First-principles data

## trigonal Rb3CdNi2F9 in P-3m1
r2SCAN+U results
electron density of states mass: 3.1 m_e
effective density of conduction states at 300 K: 1.3e+20 per cm³
distance to the next conduction band of its spin: 0.23 eV
distance to the next valence band of its spin: 0.00 eV

## orthorhombic Y4N2S3 in Pnnm
r2SCAN results
electron density of states mass: 1.2 m_e
effective density of conduction states at 300 K: 3.1e+19 per cm³
distance to the next conduction band: 0.00 eV
hole mass: 1.5 m_e
hole density of states mass: 3.0 m_e
effective density of valence states at 300 K: 1.3e+20 per cm³

## orthorhombic BaSeS in Cccm
r2SCAN+rVV10 results
electron density of states mass: 0.85 m_e
effective density of conduction states at 300 K: 2e+19 per cm³
distance to the next conduction band: 0.12 eV
hole mass: 0.75 m_e
hole density of states mass: 1.3 m_e
effective density of valence states at 300 K: 3.9e+19 per cm³

## monoclinic C5H11MnNO6 in Cc
r2SCAN+U+rVV10 results
electron density of states mass: 9.3 m_e
effective density of conduction states at 300 K: 7.2e+20 per cm³
distance to the next conduction band of its spin: 0.02 eV
hole mass: 30 m_e
hole density of states mass: 20 m_e
effective density of valence states at 300 K: 2.2e+21 per cm³

## monoclinic Na3Ce2AcS6 in C2/m
r2SCAN+rVV10 results
electron density of states mass: 3.9 m_e
effective density of conduction states at 300 K: 1.9e+20 per cm³
distance to the next conduction band of its spin: 0.01 eV
hole density of states mass: 32 m_e
effective density of valence states at 300 K: 4.6e+21 per cm³
distance to the next valence band of its spin: 2.00 eV

## tetragonal thorium oxide selenide in P4/nmm
r2SCAN results
electron density of states mass: 0.56 m_e
effective density of conduction states at 300 K: 1e+19 per cm³
distance to the next conduction band: 0.93 eV
hole mass: 0.51 m_e
hole density of states mass: 0.87 m_e
effective density of valence states at 300 K: 2.1e+19 per cm³

## rhombohedral Na3CoIn3O8 in R-3m
r2SCAN+U results
electron density of states mass: 1.5 m_e
effective density of conduction states at 300 K: 4.8e+19 per cm³
distance to the next conduction band of its spin: 0.55 eV
distance to the conduction bottom of the other spin: 0.50 eV
hole mass: 2.5 m_e
hole density of states mass: 5.4 m_e

## rhombohedral Mg2MnWO6 in R3
r2SCAN+U results
electron density of states mass: 7.7 m_e
effective density of conduction states at 300 K: 5.3e+20 per cm³
distance to the next conduction band of its spin: 0.05 eV
hole mass: 6.9 m_e
hole density of states mass: 12 m_e
effective density of valence states at 300 K: 1e+21 per cm³

## trigonal CsMnRhCl6 in P312
r2SCAN+U+rVV10 results
electron density of states mass: 14 m_e
effective density of conduction states at 300 K: 1.3e+21 per cm³
distance to the next conduction band of its spin: 0.01 eV
distance to the conduction bottom of the other spin: 0.00 eV
hole mass: 13 m_e
hole density of states mass: 9.7 m_e

## orthorhombic Sr2CaP2 in Ibam
r2SCAN+rVV10 results
electron density of states mass: 0.56 m_e
effective density of conduction states at 300 K: 1e+19 per cm³
distance to the next conduction band: 0.05 eV
hole mass: 0.68 m_e
hole density of states mass: 0.93 m_e
effective density of valence states at 300 K: 2.3e+19 per cm³

## orthorhombic Sr4BiNTe in Cmcm
r2SCAN+rVV10 results
electron density of states mass: 0.36 m_e
effective density of conduction states at 300 K: 5.5e+18 per cm³
distance to the next conduction band: 0.52 eV
hole mass: 0.52 m_e
hole density of states mass: 0.66 m_e
effective density of valence states at 300 K: 1.4e+19 per cm³

## monoclinic Cs3DyY2Se6 in C2/m
r2SCAN+rVV10 results
electron density of states mass: 1.2 m_e
effective density of conduction states at 300 K: 3.2e+19 per cm³
distance to the next conduction band: 0.47 eV
hole mass: 0.79 m_e
hole density of states mass: 1.5 m_e
effective density of valence states at 300 K: 4.5e+19 per cm³

## orthorhombic LaNbPt2Sn2 in Pmn21
r2SCAN results
electron density of states mass: 1.8 m_e
effective density of conduction states at 300 K: 6.1e+19 per cm³
distance to the next conduction band: 0.00 eV
hole mass: 0.77 m_e
hole density of states mass: 1.5 m_e
effective density of valence states at 300 K: 4.4e+19 per cm³

## tetragonal BaMgBr4 in I41/a
r2SCAN+rVV10 results
electron density of states mass: 0.34 m_e
effective density of conduction states at 300 K: 4.9e+18 per cm³
distance to the next conduction band: 0.64 eV
hole mass: 3.2 m_e
hole density of states mass: 6.5 m_e
effective density of valence states at 300 K: 4.2e+20 per cm³

## AgRuO3 in R-3
r2SCAN results
electron density of states mass: 12 m_e
effective density of conduction states at 300 K: 1e+21 per cm³
distance to the next conduction band of its spin: 0.06 eV
hole mass: 1.3 m_e
hole density of states mass: 4.9 m_e
effective density of valence states at 300 K: 2.7e+20 per cm³

## monoclinic Rb2H2Se in C2/c
r2SCAN+rVV10 results
electron density of states mass: 1.8 m_e
effective density of conduction states at 300 K: 6.2e+19 per cm³
distance to the next conduction band: 0.27 eV
hole mass: 4.8 m_e
hole density of states mass: 11 m_e
effective density of valence states at 300 K: 9.1e+20 per cm³

## monoclinic LiNd6O4(BO3)3F2 in C2/c
r2SCAN results
electron density of states mass: 2.3 m_e
effective density of conduction states at 300 K: 8.6e+19 per cm³
distance to the next conduction band: 0.00 eV
hole mass: 14 m_e
hole density of states mass: 14 m_e
effective density of valence states at 300 K: 1.3e+21 per cm³

## monoclinic cobalt(II,III) sulfide in C2/m
r2SCAN results
electron density of states mass: 2.0 m_e
effective density of conduction states at 300 K: 7.3e+19 per cm³
distance to the next conduction band of its spin: 0.09 eV
hole mass: 0.35 m_e
hole density of states mass: 0.54 m_e
effective density of valence states at 300 K: 9.9e+18 per cm³

## orthorhombic K2PrI5 in Pnma
r2SCAN+rVV10 results
electron density of states mass: 3.2 m_e
effective density of conduction states at 300 K: 1.4e+20 per cm³
distance to the next conduction band: 0.00 eV
hole mass: 3.8 m_e
hole density of states mass: 3.2 m_e
effective density of valence states at 300 K: 1.4e+20 per cm³

## orthorhombic Rb2Au2ZrSe4 in C222
r2SCAN+rVV10 results
electron density of states mass: 0.27 m_e
effective density of conduction states at 300 K: 3.4e+18 per cm³
distance to the next conduction band: 1.21 eV
hole mass: 0.77 m_e
hole density of states mass: 2.2 m_e
effective density of valence states at 300 K: 8.4e+19 per cm³

## orthorhombic CsLiUTe3 in Cmcm
r2SCAN+rVV10 results
electron density of states mass: 3.3 m_e
effective density of conduction states at 300 K: 1.5e+20 per cm³
distance to the next conduction band of its spin: 0.00 eV
distance to the conduction bottom of the other spin: 1.15 eV
hole mass: 1.1 m_e
hole density of states mass: 0.80 m_e

## rhombohedral BaTa2O3(AsO4)2 in R-3m
r2SCAN results
electron density of states mass: 1.7 m_e
effective density of conduction states at 300 K: 5.3e+19 per cm³
distance to the next conduction band: 0.32 eV
hole mass: 3.5 m_e
hole density of states mass: 9.7 m_e
effective density of valence states at 300 K: 7.5e+20 per cm³

## triclinic C16H15AgN4O3S in P-1
r2SCAN+rVV10 results
electron density of states mass: 2.8 m_e
effective density of conduction states at 300 K: 1.2e+20 per cm³
distance to the next conduction band: 0.24 eV
hole mass: 9.3 m_e
hole density of states mass: 6.7 m_e
effective density of valence states at 300 K: 4.4e+20 per cm³

## NaPdInF6 in P-31c
r2SCAN results
electron density of states mass: 22 m_e
effective density of conduction states at 300 K: 2.6e+21 per cm³
distance to the next conduction band of its spin: 0.00 eV
distance to the conduction bottom of the other spin: 1.14 eV
hole mass: 43 m_e
hole density of states mass: 28 m_e

## MgIn2S4 in P4122
r2SCAN results
electron density of states mass: 0.17 m_e
effective density of conduction states at 300 K: 1.7e+18 per cm³
distance to the next conduction band: 0.34 eV
hole mass: 1.2 m_e
hole density of states mass: 3.0 m_e
effective density of valence states at 300 K: 1.3e+20 per cm³

## rhombohedral potassium tetrahydroborate in R-3m
r2SCAN results
electron density of states mass: 1.4 m_e
effective density of conduction states at 300 K: 4.3e+19 per cm³
distance to the next conduction band: 1.17 eV
hole mass: 4.9 m_e
hole density of states mass: 6.5 m_e
effective density of valence states at 300 K: 4.2e+20 per cm³

## rhombohedral Ag6BrF7 in R3
r2SCAN results
electron density of states mass: 13 m_e
effective density of conduction states at 300 K: 1.1e+21 per cm³
distance to the next conduction band: 1.53 eV
hole mass: 2.1 m_e
hole density of states mass: 7.9 m_e
effective density of valence states at 300 K: 5.6e+20 per cm³

## cubic cadmium(II) sulfide in Pm-3n
r2SCAN+rVV10 results
electron density of states mass: 0.20 m_e
effective density of conduction states at 300 K: 2.2e+18 per cm³
distance to the next conduction band: 1.95 eV
hole mass: 0.77 m_e
hole density of states mass: 2.7 m_e
effective density of valence states at 300 K: 1.1e+20 per cm³
experiment: CdS (P63mc): hole mass 0.8 m_e (300 K)

## monoclinic TlHgCoCl5 in C2/c
r2SCAN+U+rVV10 results
electron density of states mass: 2.9 m_e
effective density of conduction states at 300 K: 1.2e+20 per cm³
distance to the next conduction band of its spin: 0.01 eV
hole mass: 4.5 m_e
hole density of states mass: 4.8 m_e
effective density of valence states at 300 K: 2.6e+20 per cm³

## monoclinic Cu2CdSnSeS3 in Cm
r2SCAN results
electron density of states mass: 0.075 m_e
effective density of conduction states at 300 K: 5.1e+17 per cm³
distance to the next conduction band: 1.92 eV
hole mass: 0.97 m_e
hole density of states mass: 2.1 m_e
effective density of valence states at 300 K: 7.8e+19 per cm³

## triclinic FrRh(SO4)2 in P-1
r2SCAN results
electron density of states mass: 8.4 m_e
effective density of conduction states at 300 K: 6.1e+20 per cm³
distance to the next conduction band: 0.15 eV
hole mass: 3.5 m_e
hole density of states mass: 4.8 m_e
effective density of valence states at 300 K: 2.6e+20 per cm³

## cubic Ba2YAmO6 in Fm-3m
r2SCAN results
electron density of states mass: 26 m_e
effective density of conduction states at 300 K: 3.4e+21 per cm³
distance to the next conduction band of its spin: 0.00 eV
hole mass: 4.1 m_e
hole density of states mass: 5.0 m_e
effective density of valence states at 300 K: 2.8e+20 per cm³